Computed values

Cr2SnSe5 (C2/m, no. 12); r²SCAN+rVV10; average volume per atom: 22.0 Å^3/atom
Ta3Fe3Ni3Al2Ga (Imm2); DFT-PBEsol; N(E) within ~0.4 eV of E_F: 0.769 states/eV per atom; spin polarisation of the electronic states near the Fermi level: -0.54 %; largest on-site spin moment: 0.896 μ_B; mixing energy relative to TaFeNiAl and TaFeNiGa in the F-43m structure: -0.370 meV atom⁻¹
ZnGe2O5 (C2/c, no. 15); MACE-MPA-0 (machine-learned potential); Θ_D (elastic): 493.8 K
ScZr3F15 (R-3c, no. 167); DFT (r2SCAN); mean on-site force constant Φ_ii of Sc: 292 N/m; mean on-site force constant Φ_ii of Zr: 419 N/m; mean on-site force constant Φ_ii of F: 130 N/m
TaNbO5 (Cc, no. 9), (010)-oriented surface, outermost layer 2 O, subsurface O, from the bulk band edges; DFT (r2SCAN); surface electron affinity (EA): 4.34 eV
Ba5Pt2Ge (I4/mcm, no. 140); DFT (r2SCAN); net spin magnetisation including spin-orbit coupling: 0.48 μB per formula unit
GaCrRuO6 (P42nm); r²SCAN+U; separation of the two highest valence bands in the VBM spin channel: 0.05 eV
Na2CuMnO4 (P2/m, no. 10); r²SCAN+U; calculated bandgap: 0.55 eV